DFT results

formula  space group  method  result  expt.
Ce1 Ru3 Si2  P6/mmm  r²SCAN  calculated density 8.50 g cm⁻³; ΔE vs. competing phases 94 meV atom⁻¹; cohesive energy of the solid 6.06 eV/atom; DOS at the Fermi level 0.73 per eV per atom  -
hexagonal ZnS  -  PBEsol  calculated density 4.220 g cm⁻³; avg. NN distance rNN 2.317 Å; unit cell dimension a 3.779 Å; c lattice constant 6.202 Å; Zn-site bond length averaged over the 4 nearest neighbours 2.318 Å  density 4.09 g/cm³ (wurtzite 2H, X-ray density), a = 3.82, c = 6.26 Å (hexagonal)
C2 Hf1 Ta1  P4/mmm  PBEsol  calculated density 13.84 g cm⁻³; avg. NN distance rNN 2.250 Å; unit cell dimension a 3.198 Å; c lattice constant 4.500 Å; Hf-site bond length averaged over the 6 nearest neighbours 2.257 Å  Ta0.5Hf0.5C (alloy, rock salt, Fm-3m): density 13.6 g/cm³ (X-ray diffraction)
O4 Sb1 Tl1  Cmmm  r²SCAN+rVV10  calculated density 8.26 g cm⁻³; cohesive energy of the solid 4.01 eV/atom  -
Br4 Cl1 Sb1  P-1  r²SCAN+D4  calculated density 4.12 g cm⁻³; ΔE vs. competing phases 18 meV atom⁻¹  -
As4 Cu3 Nd3  I-43d  r²SCAN+rVV10  calculated density 7.74 g cm⁻³; ΔE vs. competing phases 109 meV atom⁻¹  -
La1 Sr1 Zn2  Fm-3m  r²SCAN  calculated density 5.38 g cm⁻³; ΔE vs. competing phases 55 meV atom⁻¹; cohesive energy of the solid 2.41 eV/atom; DOS at the Fermi level 0.60 per eV per atom  -
RbFeCrF6  I-4m2  r²SCAN+U  calculated density 3.94 g cm⁻³; ΔE vs. competing phases 36 meV atom⁻¹  -
Na2Cu2Si4O11  P-1  r²SCAN  calculated density 2.92 g cm⁻³; ΔE vs. competing phases 21 meV atom⁻¹; cohesive energy of the solid 5.54 eV/atom  -
Ba1 Na1 Sb1  P-62m  r²SCAN+rVV10  calculated density 4.47 g cm⁻³; ΔE vs. competing phases -81 meV atom⁻¹; cohesive energy of the solid 3.12 eV/atom  -
KCoO2  Pna21  r²SCAN+U  calculated density 3.54 g cm⁻³; ΔE vs. competing phases 25 meV atom⁻¹  KCoO2 (tetragonal, P4/nmm): density 3.65 g/cm³ (powder, directly measured, not X-ray density)
SrZr2SnS6  Pmn21  r²SCAN  calculated density 4.12 g cm⁻³; ΔE vs. competing phases 41 meV atom⁻¹; cohesive energy of the solid 5.07 eV/atom  -